Calculated properties

1. K2SrP2O6 (space group C2/m, #12), 300 K: r²SCAN isochoric heat capacity 1.94 MJ/(m³ K)
2. In2(CN2)3 (space group R-3c), at 300 K: r²SCAN isochoric heat capacity 1.91 MJ/(m³ K)
3. MnV4O12 (space group C2), at 300 K: r2SCAN+U isochoric heat capacity 2.18 MJ/(m³ K)
4. BeAlSiO4(OH) (space group P21/c), at 300 K: r²SCAN isochoric heat capacity 2.67 MJ/(m³ K)
5. Li2C2N8·2H2O (space group P-1), at 300 K: r2SCAN+rVV10 isochoric heat capacity 1.96 MJ/(m³ K)